First-principles data

Zr5Ru6Sb (space group Immm, orthorhombic) by r²SCAN → states at Fermi level with spin-orbit coupling 0.43 per eV per atom